{"formula": "MoSrRbF6", "sg": "Imma, No. 74", "xc": "r²SCAN+U", "unit cell volume [Å³]": 644.4, "number of atoms in the cell": 36}
{"formula": "Mn2FeCr3O8", "sg": "R-3m", "xc": "r²SCAN+U", "unit cell volume (hexagonal axes) [Å³]": 455.7, "number of atoms in the cell": 42}
{"formula": "TiP-type molybdenum monocarbide", "xc": "LAK", "unit cell volume [Å³]": 85.36, "number of atoms in the cell": 8}
{"formula": "strontium iron niobate (Sr2FeNbO6)", "sg": "C2/m, No. 12", "xc": "HISS", "remark": "not the ground state", "unit cell volume (20 atoms) [Å³]": 245.8}
{"formula": "orthorhombic copper germanium selenide", "xc": "DFT (PBE)", "unit cell volume (Z = 2) [Å³]": 269.6, "volume per atom [Å³]": 22.47}
{"formula": "TaTiTbN4", "sg": "P21/c, No. 14", "xc": "DFT (r2SCAN)", "unit cell volume (28 atoms) [Å³]": 320.9}
{"formula": "Sn2Ag", "sg": "I4/mmm, No. 139", "xc": "DFT (PBE)", "unit cell volume (6 atoms) [Å³]": 149.5, "volume per atom [Å³]": 24.92}
{"formula": "NaZn2AlTe4", "sg": "I-4", "xc": "DFT (r2SCAN)", "unit cell volume (16 atoms) [Å³]": 499.0, "volume per atom [Å³]": 31.19}
{"formula": "NbMoZn4Ga2", "sg": "P4/mmm", "xc": "DFT (r2SCAN)", "unit cell volume (8 atoms) [Å³]": 117.1}
{"formula": "cubic perovskite NbSrO3", "sg": "Pm-3m, No. 221", "xc": "MACE-MPA-0 (machine-learned potential)", "unit cell volume (Z = 1) [Å³]": 67.86}
{"formula": "IrRu3O8", "sg": "Immm, No. 71", "xc": "DFT (r2SCAN)", "unit cell volume [Å³]": 252.0, "number of atoms in the cell": 24}
{"formula": "Sn2Ir2Cd", "sg": "P-3m1, No. 164", "xc": "HISS", "unit cell volume (Z = 1) [Å³]": 94.92, "volume per atom [Å³]": 18.98}